trigonal OsCrBiO6 [P-31c] was studied in r²SCAN+U, where its net magnetic moment μ equals 0.00 μ_B/atom.
monoclinic CoNbHfSi2 [C2/m] was studied in r²SCAN, where its Hf-site Vzz equals 6.19 ×10²¹ V/m², its asymmetry parameter of the electric field gradient at Hf equals 0.82, its Hf quadrupolar coupling constant CQ (absolute value) equals 504 MHz, its Hf NQR frequency ν_NQR (highest line) equals 100 MHz, its Nb-site Vzz equals -5.86 ×10²¹ V/m² and its asymmetry parameter of the electric field gradient at Nb equals 0.94.
BaSrPt [C2/m] was studied in r²SCAN+rVV10, where its CIE 1976 lightness equals 68, its a* coordinate in CIELAB color space equals 9, its CIELAB b* equals 20 and its C* (CIELAB color) equals 22.
rhombohedral CaAg2C2O6 (01-15) [R-3] (O-terminated, with O and O beneath, from the bulk band edges) was studied in r²SCAN, where its surface electron affinity equals 3.61 eV.
Within r²SCAN+U, CsNaPuF6 [P-31c] is found to have a number of electrons in occupied 2p states per F atom of 5.6 and a F 2p-band center vs. VBM (occupied states) of -2.94 eV.
Within r²SCAN, WP [P-6m2] is found to have a net magnetic moment μ of 0.00 μ_B/atom.
Within r²SCAN, tetragonal Ru2TaSc (101) [P4/mmm] (terminated by a half-occupied layer of Sc, with Ru beneath) is found to have an azimuthally averaged tensile surface stress of 1.6 N/m.
monoclinic KH3P2O6 [P21/c] was studied in r²SCAN, where its average QTAIM atomic volume of K equals 21.5 Å^3, its average QTAIM atomic volume of H equals 1.2 Å^3, its average QTAIM atomic volume of P equals 5.6 Å^3 and its average QTAIM atomic volume of O equals 18.8 Å^3.
The point defect V(Ag) in monoclinic Ag2SO3 [P21/c] (site 4e at 0.07 0.02 0.2) was studied in r²SCAN with HSE06 band edges (remark: further charges may be stable), where its E(0/1−) - E_VBM equals 0.67 eV and its E_CBM - E(0/1−) equals 2.84 eV.
cubic Al3Ti was studied in r²SCAN-L, where its volume per atom equals 15.3 Å^3/atom.
orthorhombic Au2Ca2Sr [Cmc21] was studied in r²SCAN, where its volume-normalised absorption cross-section of a small spherical particle in water over 400–700 nm equals 56 μm²/μm³ and its volume-normalised absorption cross-section of a small spherical particle in water over 700–1350 nm equals 5.6 μm²/μm³.
monoclinic Sn2P2O12S [Cc] was studied in r²SCAN, where its energy offset between the first and second valence bands equals 0.00 eV.
Within r²SCAN, monoclinic GaAgGe2O6 [C2/c] is found to have a band gap pressure coefficient of -44.0 meV/GPa, a theoretical band gap volume deformation potential of 2.24 eV and an incompressibility K of 50.9 GPa.
Within r²SCAN+rVV10, TaNb2WSe8 [Imm2] is found to have a Ta-site Vzz of -16.8 ×10²¹ V/m², an asymmetry parameter of the electric field gradient at Ta of 0.01, a Ta quadrupolar coupling constant CQ (absolute value) of 1289 MHz, a Ta NQR frequency ν_NQR (highest line) of 276 MHz, a Nb-site Vzz of -7.64 ×10²¹ V/m² and an asymmetry parameter of the electric field gradient at Nb of 0.02.
orthorhombic ZnDyCsTe3 [Cmcm] was studied in r²SCAN+rVV10, where its Cs-site Vzz equals 3.66 ×10²¹ V/m², its asymmetry parameter of the electric field gradient at Cs equals 0.40, its Cs quadrupolar coupling constant CQ (absolute value) equals 0.303 MHz, its Cs NQR frequency ν_NQR (highest line) equals 0.064 MHz, its Zn-site Vzz equals -2.69 ×10²¹ V/m² and its asymmetry parameter of the electric field gradient at Zn equals 0.54.
Within r²SCAN, L12 Ni3Ge (110) (NiGe-terminated, with 2 Ni beneath) is found to have a work function of 4.60 eV.
Positive charge carriers (holes) in anti-NiAs-type NbN was studied in r²SCAN + spin-orbit coupling (remark: The undoped crystal's own electrons and holes change the coefficient by 10 μV/K or more up to 10²¹ per cm³ at 300 K, up to 10²¹ at 600 K and up to 10²¹ at 900 K, and the second set's often at heavier doping and lower temperature too. Those values hang on the overlap, and on giving electrons and holes the same relaxation time. r2SCAN can close a real gap. HSE06 gives these bands no gap), where its absolute Seebeck coefficient S(T = 300 K) at doping level N = 1e+18 cm⁻³ equals 6 μV/K, its absolute Seebeck coefficient S(T = 300 K) at doping level N = 1e+19 cm⁻³ equals 6 μV/K, its absolute Seebeck coefficient S(T = 300 K) at doping level N = 1e+20 cm⁻³ equals 6 μV/K and its absolute Seebeck coefficient S(T = 300 K) at doping level N = 1e+21 cm⁻³ equals 7 μV/K.
LiYGe [F-43m] was studied in r²SCAN, where its net magnetic moment μ equals 0.00 μ_B/atom.
Within HSE, orthorhombic SnTi3 [Cmcm] is found to have a volume per atom of 17.6 Å^3/atom.
Positive charge carriers (holes) in monoclinic IrSiTe [P21/c] was studied in HSE06 + spin-orbit coupling, where its maximum power factor divided by relaxation time at 300 K with a Seebeck coefficient magnitude of at least 100 μV/K equals 25 ×10¹⁰ W/(m K² s).
Within r²SCAN+U+rVV10 shifted to the HSE06 gap, trigonal MnCd2Cs3Br9 [P-3m1] is found to have a theoretical absorption edge offset above Eg of 0.84 eV, a threshold energy for direct absorption of 10 per micrometer of 4.29 eV, a direct absorption coefficient at 589 nm of 0.00 per μm and an ideal solar cell efficiency η (thickness L = 0.5 μm, direct absorption) of 4.0 %.
Positive charge carriers (holes) in orthorhombic SnHgCu2S4 [Pmn21] was studied in r²SCAN + spin-orbit coupling (remark: The undoped crystal's own electrons and holes change the coefficient by 10 μV/K or more up to 10¹⁹ per cm³ at 300 K, up to 10²⁰ at 600 K and up to 10²⁰ at 900 K, and the second set's often at heavier doping and lower temperature too. Those values, of which some even have their sign reversed, hang on the gap, and on giving electrons and holes the same relaxation time. r2SCAN usually makes a gap too narrow. HSE06 gives these bands a gap of 0.74 eV), where its absolute Seebeck coefficient S(T = 600 K) at doping level N = 1e+18 cm⁻³ equals -74 μV/K, its absolute Seebeck coefficient S(T = 600 K) at doping level N = 1e+19 cm⁻³ equals -24 μV/K, its absolute Seebeck coefficient S(T = 600 K) at doping level N = 1e+20 cm⁻³ equals 226 μV/K and its absolute Seebeck coefficient S(T = 600 K) at doping level N = 1e+21 cm⁻³ equals 124 μV/K.
Sr2BiBr [R-3m] was studied in BLYP, where its volume per atom equals 41.5 Å^3/atom.
Within r²SCAN, orthorhombic Al4YN5 [Cmc21] is found to have a formation enthalpy of -1.60 eV/atom.
cubic ScPd3(100) on cubic RuS2(100) was studied in r²SCAN+rVV10 with HSE06 band edges (remark: this method failed a lab check: a barrier's change between two metals on one substrate), where its n-type Schottky barrier height equals 0.17 eV and its p-type Schottky barrier height equals 1.58 eV.
Within r²SCAN+rVV10 with HSE06 band edges, interstitial H in GeAsSe [Pnna] is found to have a zero-phonon transition energy for hole capture by the q = -1 defect of 1.40 eV and an emission maximum assuming radiative hole capture by a center of charge -1 of 1.01 eV.
the SiO2(110) (I-42d)/monoclinic Ta2O5(111) heterointerface was studied in r²SCAN+rVV10 with HSE06 band edges, where its barrier height for holes going from SiO2 to Ta2O5 equals -0.975 eV and its barrier height for electrons going from Ta2O5 to SiO2 equals 2.17 eV. In the lab, the interface of SiO2 with Ta2O5 shows a conduction band offset of 3.1 eV (in size, film).
the monoclinic Lu2WO6(001)/tetragonal ZrO2(100) heterointerface was studied in r²SCAN+rVV10 with HSE06 band edges, where its barrier height for holes going from Lu2WO6 to ZrO2 equals -0.05 eV and its barrier height for electrons going from ZrO2 to Lu2WO6 equals -1.00 eV.
Within r²SCAN, monoclinic InAg2Ba8 [C2/m] (remark: elastically unstable) is found to have a single-crystal elastic constant C46 of 0.3 GPa.
tetragonal VRb2F4 [I4/mmm] was studied in HSE, where its theoretical largest spacing between adjacent energy levels near the Fermi level equals 3.288 eV, its theoretical occupied-unoccupied gap equals 3.288 eV and its maximum local spin moment equals 2.433 μ_B.
Within r²SCAN, BiGaSeO6 [P-31c] (at 600 K) is found to have a 100 × F_cubic/F_harmonic at classical thermal displacements of 17, a four-phonon scattering as a percentage of all scattering of heat-carrying phonons of 12 and a percentage of lattice thermal conductivity from wave-like tunnelling of 23.
Within r²SCAN with HSE06 band edges, P vacancy in ZnAlPSe [R3m] (in the growth that favours it most) (remark: further charges may be stable) is found to have a defect formation energy with EF halfway between the VBM and CBM of 3.16 eV.